crystal, symmetry, case, method, electronic heat capacity coefficient γ [mJ/(mol K²)]
VSiGe, P3112, -, PBEsol+DMFT, 7.122
Ti2Mo2C3, C2/m, -, PBEsol+DMFT, 6.545
intermetallic Nb4W5, I4/mmm, uniaxially strained by +2.4% along [110], PBEsol+DMFT, 12.456
TiZnGa, P63/mmc, -, PBEsol+DMFT, 3.969